{"formula": "Ni8GeSi7 (001)", "sg": "P-1", "case": "spin-paired calculation", "xc": "r2SCAN meta-GGA", "surface energy σ [J m-2]": 1.9}
{"formula": "Sr2Au3GaAl4", "sg": "P-4m2", "xc": "r2SCAN meta-GGA", "ratio of absorption cross-section to particle volume for a small sphere suspended in water at wavelengths of 400 to 700 nm [μm²/μm³]": 23, "ratio of absorption cross-section to particle volume for a small sphere suspended in water at wavelengths of 700 to 1350 nm [μm²/μm³]": 5.0}
{"formula": "Sc6RhGa5", "sg": "Cmmm", "xc": "r2SCAN meta-GGA", "4p orbital population per Ga atom (occupied states)": 2.4, "gallium 4p band centre (filled states only, Fermi level at zero) [eV]": -2.76}
{"formula": "CaCuSb", "sg": "P63/mmc", "case": "neutral Cu vacancy, 24-atom cell", "xc": "HSE06 hybrid DFT", "DOS within ~0.4 eV of EF [states/eV per atom]": 0.133}
{"formula": "In7P5As2", "sg": "I-4m2", "xc": "SCAN+rVV10", "remark": "doubtful: it includes the strain energy of another functional's geometry", "formation energy [eV atom⁻¹]": -0.3}
{"formula": "Cs2PdH4", "sg": "P42/mnm", "case": "+1.2% uniaxial strain parallel to [001]", "xc": "DFT (PBEsol)", "lowest zone-center optical phonon frequency (negative if imaginary) [1/cm]": 31.05, "ε∞ (isotropic average)": 3.040, "mean long-wavelength refractive index": 1.744, "optical anisotropy Δn (ne − no)": 0.023}
{"formula": "HfZrPt2Ga4", "sg": "Amm2", "case": "P = 16 GPa", "xc": "HSE06 hybrid DFT", "lowest zone-center optical phonon frequency (negative if imaginary) [1/cm]": 92.25}
{"formula": "ZrTa2Mo", "sg": "P4/mmm", "xc": "HSE06 hybrid DFT", "lowest zone-center optical phonon frequency (negative if imaginary) [1/cm]": 77.92}
{"formula": "VI2Br", "sg": "Amm2", "xc": "HSE06 hybrid DFT", "theoretical smallest direct band-gap energy Eg,dir [eV]": 1.81, "theoretical E_gap with SO coupling [eV]": 1.62}
{"formula": "MgAuZn2", "sg": "P4/mmm", "xc": "DFT (PBEsol)", "lowest zone-center optical phonon frequency (negative if imaginary) [1/cm]": 86.56, "phonon contribution to the basal-plane electrical resistivity at 300 K [uOhm cm]": 6.359, "c-axis electron-phonon resistivity at 300 K [uOhm cm]": 6.972, "λep": 0.445, "average distance an electron travels between collisions at 300 K [nm]": 13.08}
{"formula": "lutetium oxide iodide", "sg": "P4/nmm", "case": "600 K", "xc": "r2SCAN+rVV10", "median mean free path (MFP) of heat-conducting phonons [nm]": 3.0, "median vg (heat carriers) [km s⁻¹]": 2.4, "median phonon lifetime (heat-carrying modes) [ps]": 1.5}
{"formula": "F-43m YNiBi (110)/P42/mnm TiO2 (110) stack", "xc": "r2SCAN+rVV10 with HSE06 band edges", "hole barrier from the film into the substrate [eV]": 3.26, "electron barrier from the substrate into the film [eV]": 0.105}